Task: estimate the r2SCAN+rVV10 result for GeSb2SeTe3 (Pm, no. 6).
Answer: volume of the conventional unit cell 419.0 Å³, number of atoms in the cell 14 and volume per atom 29.93 Å³

Task: estimate the SevenNet-l3i5 (machine-learned potential) result for CaTiBr6 (R-3).
Answer: volume of the conventional unit cell (hexagonal axes) 759.5 Å³, number of formula units Z 3 and volume per atom 31.65 Å³

Q: What does r²SCAN give for In4NAs2Sb (I-4, no. 82)?
A: The volume of the conventional unit cell (Z = 2) is 416.4 Å³.

Q: What does GGA-PBEsol give for YNi4Ge (Cmmm)?
A: The volume of the conventional unit cell (Z = 2) is 162.4 Å³.

Q: What does GFN1-xTB (tight binding) give for Ga3P2As (P3m1, no. 156)?
A: The volume of the conventional unit cell (6 atoms) is 137.7 Å³.

Task: estimate the r2SCAN+U result for Cu15Fe3Sc16Ti2O37N2 (P-62m).
Answer: volume of the conventional unit cell 932.2 Å³ and number of atoms in the cell 75

Task: estimate the r²SCAN result for Al2Se2Te (I4_1md, no. 109).
Answer: volume of the conventional unit cell (Z = 4) 577.9 Å³

Q: What does r²SCAN give for Li6Hf2O7 (C2/c, no. 15)?
A: The volume of the conventional unit cell (Z = 4) is 613.8 Å³ and the volume per atom is 10.23 Å³.

Task: estimate the r²SCAN result for NiRh2ZrO6 (R3).
Answer: volume of the conventional unit cell (hexagonal axes, Z = 3) 328.8 Å³

Task: estimate the GGA-PBEsol result for RbKLiRhH6 (P3m1, no. 156).
Answer: volume of the conventional unit cell 142.7 Å³ and number of atoms in the cell 10

Q: What does GGA-PBEsol give for ordered Mn2RuAl0.5Ga2.5 (I4mm, no. 107) (remark: not the ground state; doubtful: it relaxed to a cell whose proportions differ from the given one's by over 8%)?
A: The volume of the conventional unit cell is 307.3 Å³ and the number of atoms in the cell is 24.

Task: estimate the HSE06+D3 result for CsAgSe (P63/mmc).
Answer: volume of the conventional unit cell 183.2 Å³, number of formula units Z 2 and volume per atom 30.53 Å³

Q: What does r2SCAN+rVV10 give for TaVSSe3 (P3m1)?
A: The volume of the conventional unit cell is 124.8 Å³ and the number of atoms in the cell is 6.

Q: What does PET-OMAD-S (machine-learned potential) give for Ru4AlGe3 (Im-3m)?
A: The volume of the conventional unit cell (Z = 2) is 212.6 Å³ and the volume per atom is 13.29 Å³.

Task: estimate the r2SCAN+rVV10 result for ordered Cs0.8Rb0.2I (Immm, no. 71).
Answer: volume of the conventional unit cell 1099 Å³ and number of atoms in the cell 20

Q: What does LDA give for BaMn2Sn2 (I4/mmm, no. 139)?
A: The volume of the conventional unit cell is 234.6 Å³, the number of atoms in the cell is 10 and the volume per atom is 23.46 Å³.

Task: estimate the r²SCAN result for Th3C (P-3m1).
Answer: volume of the conventional unit cell (Z = 1) 104.3 Å³

Q: What does SevenNet-0 (machine-learned potential) give for SrTiO3 (Amm2)?
A: The volume of the conventional unit cell (Z = 2) is 123.6 Å³.

Task: estimate the SevenNet-0 (machine-learned potential) result for ZrTaSi4 (Amm2).
Answer: volume of the conventional unit cell 191.9 Å³, number of formula units Z 2 and volume per atom 15.99 Å³

Q: What does r²SCAN give for Pd4AsSe7 (P2_1, no. 4)?
A: The volume of the conventional unit cell (Z = 2) is 502.3 Å³ and the volume per atom is 20.93 Å³.

Q: What does rev-vdW-DF2 give for ScHOSe (Cmc21)?
A: The volume of the conventional unit cell is 272.6 Å³ and the number of formula units Z is 4.

Q: What does LDA give for GeBi2Sb2Te7 (P3m1, no. 156)?
A: The volume of the conventional unit cell is 372.4 Å³ and the number of formula units Z is 1.

Task: estimate the HSEsol result for Bi2Rh (C2/m, no. 12).
Answer: volume of the conventional unit cell 141.3 Å³, number of formula units Z 2 and volume per atom 23.55 Å³

Q: What does r²SCAN give for InGa4AlN6 (P3)?
A: The volume of the conventional unit cell is 142.2 Å³, the number of formula units Z is 1 and the volume per atom is 11.85 Å³.